DFT results

rubidium tin iodide (Rb2SnI) (I-42m) / r²SCAN+rVV10 / first-stage gravimetric iodine release capacity: 30.5 %